First-principles data

crystal	space group	system	method	remark	result
triclinic MgTi4O8	P1, triclinic	-	r2SCAN+U and HSE06	-	largest ωLO among the polar modes 846 cm⁻¹
orthorhombic Mg2Pt3Au3	Pmmm, orthorhombic	-	r2SCAN	-	interband ε2 averaged over 800–2500 nm 31
orthorhombic La4GaSiN	Cmcm, orthorhombic	-	r2SCAN	-	5d-projected electron count per La site in the occupied bands 1.8; EF-referenced center of mass of the occupied La 5d partial DOS -1.98 eV; 4f-projected electron count per La site in the occupied bands 0.2; EF-referenced center of mass of the occupied La 4f partial DOS -1.78 eV; 4s-projected electron count per Ga site in the occupied bands 1.3; EF-referenced center of mass of the occupied Ga 4s partial DOS -5.69 eV
amorphous Ge0.9Si0.1O2 gate dielectric on Ge	-	-	r2SCAN with hybrid band edges	a learned potential made the glass; this method failed its lab check	electron barrier height 1.56 eV; hole barrier height 5.084 eV
Mg3TaRh4	R-3m	-	SCAN	doubtful: it includes the strain energy of another functional's geometry	heat of formation -0.73 eV atom⁻¹
Pb3SSe2	C2/m	-	PBEsol	-	average volume per atom 27.5 Å³ per atom
tetragonal Al2GeS	I-42d, tetragonal	neutral S vacancy (V_S)	r2SCAN+rVV10	-	change in total supercell magnetisation on introducing a vacancy 0.00 Bohr magnetons
monoclinic AgCd3Cl8	C2/m, monoclinic	-	r2SCAN+rVV10	-	energy above the convex hull 18 meV atom⁻¹; cohesive energy of the solid 2.67 eV atom⁻¹; crystallographic density Dx 4.15 g/cm³